IrGe₂ (No. 140) by r²SCAN => mean interband ε2 from 800 to 2500 nm 20
Ba₂V₂OSe₂F₂ (No. 139) by r²SCAN => electron density of states mass 0.56 m_e, effective density of conduction states at 300 K 1e+19 per cm³, distance to the next conduction band of its spin 0.82 eV, hole mass 2.4 m_e, hole density of states mass 6.9 m_e, effective density of valence states at 300 K 4.6e+20 per cm³